Ni2Te3O8 [No. 15] / r²SCAN+DMFT at 600 K / relative contribution of one type of magnetic ion to the states at the poorer band edge (DMFT) 1 %